Task: estimate the HSE06 result for LaPbO2Cl (P21/m).
Answer: O–neighbour distance averaged over the 4 closest atoms 2.367 angstrom